DFT results

| formula | symmetry | case | functional | band gap of the bands used, in HSE06 with spin-orbit coupling [eV] |
|---|---|---|---|---|
| BaSn3S4 | P21/c | temperature: 900, bands: hse06, carriers: holes, doping: 19 | r2SCAN's bands fitted to HSE06's (with spin-orbit coupling) | 1.38 |